Simulation summary

| Compound | Space group | Method | Result |
|---|---|---|---|
| PdMg₂O₄ | Imma | r²SCAN | highest polar LO phonon frequency 717 cm^-1 |
| Mg2CdZnSeS3 | Pm | HSE | E_form -1.15 eV per atom |